{"compound": "La2Al2Ge", "space_group": "Cmcm", "system": "neutral germanium interstitial (Ge_i), 30-atom supercell, referenced to the pure elements", "method": "r²SCAN", "formation energy [eV]": 1.82}
{"compound": "LaCu10In", "space_group": "Pmmm", "system": "neutral vacancy on the copper sublattice (V_Cu) (site 2 of 5), 24-atom supercell, referenced to the pure elements", "method": "r²SCAN+SOC", "formation energy [eV]": 1.30}
{"compound": "La3YO6", "space_group": "R-3", "system": "neutral La vacancy, La-rich", "method": "r²SCAN", "formation energy [eV]": 12.74}
{"compound": "NbTi5Si6", "space_group": "Immm", "system": "neutral vacancy on the titanium sublattice (V_Ti) (site 2 of 3), 24-atom supercell, referenced to the pure elements", "method": "SOGGA", "remark": "doubtful: it includes the strain energy of another functional's geometry", "formation energy [eV]": 2.33}
{"compound": "RuTlOCl4", "system": "neutral vacancy on the chlorine sublattice (V_Cl) in a sheet, 28-atom supercell, referenced to the pure elements", "method": "r²SCAN+SOC", "formation energy [eV]": 1.40}
{"compound": "Y2Ag2InSn", "space_group": "P3m1", "system": "neutral vacancy on the tin sublattice (V_Sn), Sn-rich regime", "method": "r²SCAN+rVV10", "formation energy [eV]": 2.82}
{"compound": "GeSi2O6", "space_group": "C2", "system": "neutral vacancy on the oxygen sublattice (V_O), O-rich regime", "method": "r²SCAN", "formation energy [eV]": 3.34}
{"compound": "Ti6IrPd", "space_group": "Pm-3", "system": "neutral Pd vacancy, 32-atom cell, from the pure elements", "method": "r²SCAN", "formation energy [eV]": 4.23}
{"compound": "Sc2V2Ge2N", "space_group": "I4/mmm", "system": "neutral vacancy on the germanium sublattice (v_Ge), 35-atom supercell, referenced to the pure elements", "method": "HSE06", "remark": "doubtful: it includes the strain energy of another functional's geometry", "formation energy [eV]": 1.60}
{"compound": "Ba3CaIr2O9", "space_group": "P-3m1", "system": "neutral vacancy on the barium sublattice (V_Ba) (site 2 of 2), 30-atom supercell, referenced to the pure elements", "method": "r²SCAN+rVV10", "remark": "doubtful: it includes the strain energy of another functional's geometry", "formation energy [eV]": 7.75}
{"compound": "TiPd7", "space_group": "Fm-3m", "system": "neutral Ti-on-Pd antisite (next to 10 Pd and 2 Ti), 32-atom cell, Ti-rich", "method": "PBEsol", "formation energy [eV]": -2.06}
{"compound": "ScCu3Ga2", "space_group": "P63/mmc", "system": "neutral gallium interstitial (Ga_i), 36-atom supercell, referenced to the pure elements", "method": "HSE06", "remark": "doubtful: it includes the strain energy of another functional's geometry", "formation energy [eV]": 1.13}
{"compound": "MgCd2ZnO4", "space_group": "Cm", "system": "neutral vacancy on the cadmium sublattice (V_Cd) (site 4 of 4), 32-atom supercell, referenced to the pure elements", "method": "HSE06", "remark": "doubtful: it includes the strain energy of another functional's geometry", "formation energy [eV]": 5.74}
{"compound": "Hf3ZrO8", "space_group": "C2/m", "system": "neutral Hf vacancy (site 2 of 2), 36-atom cell, from the pure elements", "method": "BEEF-vdW", "remark": "doubtful: it includes the strain energy of another functional's geometry", "formation energy [eV]": 17.39}
{"compound": "Ga2AlBAs4", "space_group": "Cm", "system": "neutral aluminum on the boron site (Al_B), 48-atom supercell, referenced to the pure elements", "method": "MACE-MPA-0 (machine-learned potential)", "formation energy [eV]": -2.03}
{"compound": "SnPt4Se10", "space_group": "P-3m1", "system": "neutral Se vacancy (site 4 of 5), 45-atom cell, from the pure elements", "method": "MACE-MPA-0 (machine-learned potential)", "remark": "doubtful: it includes the strain energy of another functional's geometry", "formation energy [eV]": 1.52}
{"compound": "Tl2ZnI4", "space_group": "P21", "system": "neutral Tl vacancy (site 1 of 2), 28-atom cell, from the pure elements", "method": "PET-MAD-S 1.6 (machine-learned potential)", "formation energy [eV]": 1.76}
{"compound": "BaLa2ZnS5", "space_group": "I4/mcm", "system": "neutral vacancy on the zinc sublattice (V_Zn), Zn-rich regime", "method": "r²SCAN", "formation energy [eV]": 3.15}
{"compound": "Hf2GeSb", "space_group": "P63/mmc", "system": "neutral vacancy on the germanium sublattice (V_Ge), 32-atom supercell, referenced to the pure elements", "method": "TM", "remark": "doubtful: it includes the strain energy of another functional's geometry", "formation energy [eV]": 3.70}
{"compound": "WC-type MoN", "space_group": "P-6m2", "system": "neutral Mo vacancy, Mo-rich", "method": "r²SCAN", "formation energy [eV]": -1.03}
{"compound": "Co5GaAl2B2", "space_group": "P4/mbm", "system": "neutral vacancy on the cobalt sublattice (V_Co), Wyckoff position 8j (0.07, 0.22, 0.5), Co-rich limit", "method": "r²SCAN", "formation energy [eV]": 1.25}
{"compound": "Hg2Zn3S3Se2", "space_group": "R3m", "system": "neutral selenium on the sulfur site (Se_S) (site 1 of 3), 40-atom supercell, referenced to the pure elements", "method": "r²SCAN+D3(BJ)", "formation energy [eV]": 0.22}
{"compound": "WMo3S4Te4", "space_group": "Pmm2", "system": "neutral vacancy on the molybdenum sublattice (V_Mo) (next to 2 S and 4 Te), 24-atom supercell, referenced to the pure elements", "method": "r²SCAN", "remark": "doubtful: it includes the strain energy of another functional's geometry", "formation energy [eV]": 4.01}
{"compound": "RbAgPtF6", "space_group": "P312", "system": "neutral oxygen at an interstitial site (O_i), 27-atom supercell, referenced to the pure elements", "method": "mBEEF", "remark": "doubtful: it includes the strain energy of another functional's geometry", "formation energy [eV]": 1.50}
{"compound": "In4GaBAs6", "space_group": "P1", "system": "neutral As vacancy (site 5 of 6), 36-atom cell, from the pure elements", "method": "PET-OMAD-S (machine-learned potential)", "formation energy [eV]": 1.45}
{"compound": "Pb2HfRuO6", "space_group": "I4/m", "system": "neutral vacancy on the lead sublattice (V_Pb), 30-atom supercell, referenced to the pure elements", "method": "r²SCAN+rVV10", "remark": "doubtful: it includes the strain energy of another functional's geometry", "formation energy [eV]": 1.87}
{"compound": "Nb3WVC5", "space_group": "R3m", "system": "neutral Nb-on-V antisite, 40-atom cell, from the pure elements", "method": "PET-MAD-S 1.6 (machine-learned potential)", "formation energy [eV]": -0.39}
{"compound": "InGa6AlSb8", "space_group": "P1", "system": "neutral vacancy on the antimony sublattice (V_Sb) (site 7 of 8), 32-atom supercell, referenced to the pure elements", "method": "HSE06", "remark": "doubtful: it includes the strain energy of another functional's geometry", "formation energy [eV]": 3.38}
{"compound": "LaMgB3O7", "space_group": "Cmme", "system": "neutral vacancy on the oxygen sublattice (V_O), O-rich regime", "method": "r²SCAN", "formation energy [eV]": 6.68}
{"compound": "LiBC", "space_group": "P63/mmc", "system": "neutral vacancy on the boron sublattice (V_B), B-rich regime", "method": "r²SCAN", "formation energy [eV]": 5.33}
{"compound": "Ga2Al2AsSb3", "space_group": "Pm", "system": "neutral vacancy on the antimony sublattice (V_Sb) (site 6 of 6), 32-atom supercell, referenced to the pure elements", "method": "HSE06", "remark": "doubtful: it includes the strain energy of another functional's geometry", "formation energy [eV]": 3.20}
{"compound": "Pt2AgSe3", "space_group": "P-3m1", "system": "neutral silver on the platinum site (Ag_Pt) (6-fold site), 36-atom supercell, referenced to the pure elements", "method": "AM05", "remark": "doubtful: it includes the strain energy of another functional's geometry", "formation energy [eV]": 0.70}